Calculations on Hg4Po3Te (Pm-3m) with DFT-r2SCAN yield a conventional cell volume (8 atoms) of 239.6 Å³.